compound; space group; case; functional; result
NiRhP; P4/nmm; -; PBEsol, harmonic; "PBEsol first phonon gap edge ratio (upper/lower, 1 if gapless) 1.14; E_ZPE from PBEsol phonons 44.0 meV atom⁻¹; PBEsol vibrational entropy S_vib at 298 K 78.3 J/(mol K); isochoric heat capacity at T = 298 K from harmonic lattice dynamics (DFT-PBEsol) 66.3 J/(mol K)"
HfAu3; Pmmn; element: Au; PBEsol, harmonic; "PBEsol first phonon gap edge ratio (upper/lower, 1 if gapless) 1; E_ZPE from PBEsol phonons 18.5 meV atom⁻¹; PBEsol vibrational entropy S_vib at 298 K 179.6 J/(mol K); mean vibration frequency ⟨ω⟩ of gold atoms with the PBEsol functional 96 1/cm; average force constant of the Au atoms from DFT-PBEsol 119 N/m; 1D u_rms (Au, 0 K, PBEsol) 0.0319 Å"
CsScCl3; P63/mmc; -; PBEsol, harmonic; "PBEsol first phonon gap edge ratio (upper/lower, 1 if gapless) 1; E_ZPE from PBEsol phonons 26.6 meV atom⁻¹; PBEsol vibrational entropy S_vib at 298 K 202.5 J/(mol K); isochoric heat capacity at T = 298 K from harmonic lattice dynamics (DFT-PBEsol) 118.5 J/(mol K)"
vacancy-ordered double perovskite cesium hexabromotellurate (Cs2TeBr6); -; element: Cs; PBEsol, harmonic; "PBEsol first phonon gap edge ratio (upper/lower, 1 if gapless) 1.2; E_ZPE from PBEsol phonons 14.7 meV atom⁻¹; PBEsol vibrational entropy S_vib at 298 K 491.4 J/(mol K); isochoric heat capacity at T = 298 K from harmonic lattice dynamics (DFT-PBEsol) 220.5 J/(mol K); mean vibration frequency ⟨ω⟩ of cesium atoms with the PBEsol functional 41 1/cm; 1D u_rms (Cs, 298 K, PBEsol) 0.208 Å"
Tm2TeS2; Immm; -; PBEsol, harmonic; "PBEsol first phonon gap edge ratio (upper/lower, 1 if gapless) 1.17; E_ZPE from PBEsol phonons 28.9 meV atom⁻¹; PBEsol vibrational entropy S_vib at 298 K 192.5 J/(mol K)"
NaGeBr3; R-3; -; PBEsol, harmonic; "PBEsol first phonon gap edge ratio (upper/lower, 1 if gapless) 1; E_ZPE from PBEsol phonons 18.1 meV atom⁻¹; PBEsol vibrational entropy S_vib at 298 K 240.0 J/(mol K); isochoric heat capacity at T = 298 K from harmonic lattice dynamics (DFT-PBEsol) 122.0 J/(mol K)"
Zr2Cu6P5; R-3m; -; PBEsol, harmonic; "PBEsol first phonon gap edge ratio (upper/lower, 1 if gapless) 1.36; E_ZPE from PBEsol phonons 39.3 meV atom⁻¹; PBEsol vibrational entropy S_vib at 298 K 377 J/(mol K)"
Zr6OsBi2; P-62m; element: Os; PBEsol, harmonic; "PBEsol first phonon gap edge ratio (upper/lower, 1 if gapless) 1.13; E_ZPE from PBEsol phonons 24.0 meV atom⁻¹; PBEsol vibrational entropy S_vib at 298 K 356.4 J/(mol K); mean vibration frequency ⟨ω⟩ of osmium atoms with the PBEsol functional 86 1/cm; average force constant of the Os atoms from DFT-PBEsol 113 N/m; 1D u_rms (Os, 0 K, PBEsol) 0.0386 Å"
Ba2PbTeO6; R-3; element: Te; PBEsol, harmonic; "PBEsol first phonon gap edge ratio (upper/lower, 1 if gapless) 1.17; E_ZPE from PBEsol phonons 48.0 meV atom⁻¹; PBEsol vibrational entropy S_vib at 298 K 300 J/(mol K); isochoric heat capacity at T = 298 K from harmonic lattice dynamics (DFT-PBEsol) 211 J/(mol K); mean vibration frequency ⟨ω⟩ of tellurium atoms with the PBEsol functional 241 1/cm"
yttrium oxide hydroxide (YO(OH)); Pmn2_1; -; PBEsol, harmonic; "PBEsol first phonon gap edge ratio (upper/lower, 1 if gapless) 1.2; E_ZPE from PBEsol phonons 117.5 meV atom⁻¹; PBEsol vibrational entropy S_vib at 298 K 68.8 J/(mol K)"
rock-salt ScSe; Fm-3m; at: L; PBEsol, harmonic; "PBEsol first phonon gap edge ratio (upper/lower, 1 if gapless) 1; E_ZPE from PBEsol phonons 29.6 meV atom⁻¹; PBEsol vibrational entropy S_vib at 298 K 69.6 J/(mol K); frequency of the softest phonon mode at L from DFT-PBEsol (negative for an unstable mode) 76 1/cm"
B2 ScMg; -; -; PBEsol, harmonic; "PBEsol first phonon gap edge ratio (upper/lower, 1 if gapless) 1.17; E_ZPE from PBEsol phonons 33.2 meV atom⁻¹; PBEsol vibrational entropy S_vib at 298 K 63.2 J/(mol K)"
CaBN; Cmcm; -; PBEsol, harmonic; "PBEsol first phonon gap edge ratio (upper/lower, 1 if gapless) 2; E_ZPE from PBEsol phonons 81.2 meV atom⁻¹; PBEsol vibrational entropy S_vib at 298 K 47.7 J/(mol K)"
ScNiAl5; P4/mmm; -; PBEsol, harmonic; "PBEsol first phonon gap edge ratio (upper/lower, 1 if gapless) 1; E_ZPE from PBEsol phonons 45.9 meV atom⁻¹; PBEsol vibrational entropy S_vib at 298 K 165.2 J/(mol K)"
Li2CaTiO4; Pmn2_1; element: Ti; PBEsol, harmonic; "PBEsol first phonon gap edge ratio (upper/lower, 1 if gapless) 1.17; E_ZPE from PBEsol phonons 70.3 meV atom⁻¹; PBEsol vibrational entropy S_vib at 298 K 141.6 J/(mol K); isochoric heat capacity at T = 298 K from harmonic lattice dynamics (DFT-PBEsol) 149.6 J/(mol K); mean vibration frequency ⟨ω⟩ of titanium atoms with the PBEsol functional 370 1/cm"
PoTe; Fm-3m; -; PBEsol, harmonic; "PBEsol first phonon gap edge ratio (upper/lower, 1 if gapless) 1; E_ZPE from PBEsol phonons 12.8 meV atom⁻¹; PBEsol vibrational entropy S_vib at 298 K 109.4 J/(mol K)"